Simulation summary

[r²SCAN] tetragonal Hf2PtSi2 (P4/mbm): theoretical band-gap energy = 0.00 eV
[r²SCAN+U] Ni2P3O10 (P21/m): bulk/shear modulus ratio = 1.88, longitudinal speed of sound = 6.95 km s⁻¹, transverse wave speed cT = 3.87 km s⁻¹, mean sound speed = 4.31 km s⁻¹, Debye temperature = 572 K, minimum lattice thermal conductivity κ_min = 1.6 W m⁻¹ K⁻¹
[r²SCAN+U] tephroite (Mn2SiO4), neutral point defect V_Si, at the Si-rich extreme: change in total magnetization = 4 Bohr magnetons
[r²SCAN] MgCdZn2S4 (I-42m): theoretical density = 3.79 g/cm3, decomposition energy (negative if stable) = 25 meV atom⁻¹, crystal binding energy relative to isolated atoms = 3.28 eV per atom
[r²SCAN] monoclinic Co2Rh (C2/m): mean Bader atomic volume of cobalt = 10.6 Å³, mean Bader atomic volume of rhodium = 15.0 Å³
[HSE] tetragonal CrZrNbO6 (P42nm): electronic dielectric constant = 5.04, index of refraction (n) = 2.24, optical anisotropy Δn = 0.135, reflectance R (hν < Eg) = 0.147, electronic polarizability = 14.2 Å³ per formula unit
[r²SCAN] orthorhombic Y3GaO6 (Cmc21), (221)-oriented surface (remark: may be polar): specific surface energy = 1.26 J m-2
[r²SCAN+rVV10] monoclinic Cs3PrDy2S6 (C2/m): E_f = -2.15 eV per atom
[r²SCAN+rVV10 shifted to the HSE06 gap] C16H14IN5 (P21): photon energy hν at the 1 per micron onset of direct absorption = 4.71 eV, theoretical energy difference ΔE (absorption onset minus band gap) = 0.08 eV, photon energy hν at the 10 per micron onset of direct absorption = 5.03 eV, linear absorption coefficient (direct transitions, 589 nm) = 0.00 per μm, ideal solar cell efficiency for a 0.5 μm thick absorber with direct absorption only = 0.0 %
[r²SCAN] orthorhombic YScNi10 (Pmmm): C11 = 339 GPa, C12 = 105 GPa, C13 = 102 GPa, C22 = 271 GPa, C23 = 121 GPa, C33 = 272 GPa
[r²SCAN+rVV10] CsAuThTe3 (Cmcm): effective mass of holes in the a direction = 0.24 m_e, hole effective mass along the c axis = 1.0 m_e, mh* (∥ b) = 6.3 m_e
[r²SCAN+U] trigonal FePtSbO6 (P-31c), (10-10)-oriented surface, a half layer of Fe2O4 termination above PtSbO4: position of filled surface states above the valence band edge = 0.32 eV, depth of empty surface states below the conduction band minimum = 0.52 eV, average surface stress (fxx + fyy)/2 (positive in tension) = -0.9 N/m
[r²SCAN] orthorhombic La4RuPt3 (Pmm2): first-step H2 uptake by mass = 0.16 %
[r²SCAN] Zr7In3N2 (Cmmm): g(EF) = 0.52 per eV per atom
[DD-RSH-CAM] monoclinic Y3ONS2 (C2/m), point defect V_Y, site multiplicity 4, Wyckoff letter i, coordinates 0.2, 0, 0.67: E(2−/3−) - E_VBM = 2.42 eV, E_CBM - E(2−/3−) = 1.39 eV
[r²SCAN+SOC] MgHfTeO6 (P-31c): spin splitting ΔEVB = 0.00 meV, spin-splitting coefficient αVB = 0.00 eV Å, conduction-band spin splitting = 0.00 meV, spin-splitting coefficient αCB = 0.00 eV Å
[HSE] monoclinic Cs4TlPb2BiO6 (P21): mean atomic volume = 27.9 Å3/atom
[AM05] Ti3Ru (Fm-3m), at 5 GPa: density of states within about 0.2 eV of the Fermi energy = 1.703 states/eV per atom, ⟨vF⟩ = 3.226 10⁵ m/s, max. atomic spin moment ms = 0.001 Bohr magnetons
[r²SCAN] monoclinic YZrNi2 (P21/m): E_f = -0.41 eV per atom
[PET-OMAD-S (machine-learned potential)] CsBiSeS (Cm): bulk modulus B0 = 35 GPa
[r²SCAN] α-Fe6Ga5: energy cost of the most favourable interchange of two atoms of different species = 0.51 eV
[r²SCAN+rVV10] amorphous Al63Hf16Zr16Si5 oxide (remark: a learned potential made the glass): 300 K min. thermal conductivity (Cahill-Pohl) = 1.2 W m⁻¹ K⁻¹, Cahill minimum lattice thermal conductivity κ_min at high temperature = 1.5 W m⁻¹ K⁻¹, longitudinal acoustic (LA) sound velocity vLA = 6.43 km s⁻¹, transverse sound velocity vt = 3.44 km s⁻¹
[r²SCAN] tetragonal Nd2SbO2 (I4/mmm): modulus of rigidity = 34 GPa, Young's modulus E = 88 GPa
[r²SCAN+rVV10] monoclinic CsHgInBr4 (C2/m): mean atomic volume = 38.2 Å3/atom
[r²SCAN+U and HSE06] Mg2NbVO6 (R3): static εr = 25.4
[r²SCAN] Am2O2At (C2/m): plasma frequency = 0.22 eV, Fermi velocity vF (rms) = 0.48 ×10⁵ m/s, electrical resistivity times electron MFP = 532 ×10⁻¹⁶ Ω m², minimum unscreened plasma frequency = 0.13 eV, ωp,max = 0.27 eV, electrical resistivity times electron mean free path (ρ·λ) for transport along the best axis = 377 ×10⁻¹⁶ Ω m²
[r²SCAN] PdAgZnGa (F-43m): mean Bader atomic volume of palladium = 17.9 Å³, mean Bader atomic volume of silver = 16.6 Å³, mean Bader atomic volume of zinc = 12.0 Å³, mean Bader atomic volume of gallium = 13.4 Å³
[r²SCAN+rVV10] In4Se3S (P63mc), at 600 K: cubic anharmonicity of the forces at classical thermal amplitudes as a percentage of the harmonic term = 27, percentage contribution of four-phonon processes to the scattering of heat-carrying phonons = 24, percentage of lattice thermal conductivity from wave-like tunnelling = 2
[r²SCAN+rVV10] monoclinic YAgTeS (P21): electric field gradient Vzz at Ag = 5.46 ×10²¹ V/m², silver electric field gradient (EFG) asymmetry parameter = 0.40, electric field gradient Vzz at Y = 2.20 ×10²¹ V/m², yttrium electric field gradient (EFG) asymmetry parameter = 0.62, electric field gradient Vzz at Te = 12.2 ×10²¹ V/m², tellurium electric field gradient (EFG) asymmetry parameter = 0.66
[GGA-PBEsol] trigonal Nb2Ru (P-3m1): density of states within about 0.2 eV of the Fermi energy = 0.489 states/eV per atom
[r²SCAN] ThB2O5 (C2/c), at 300 K: cubic anharmonicity of the forces at classical thermal amplitudes as a percentage of the harmonic term = 13
[r²SCAN] CaSiN2 (P21/c): E_hull = 25 meV atom⁻¹, crystal binding energy relative to isolated atoms = 5.51 eV per atom, theoretical density = 3.18 g/cm3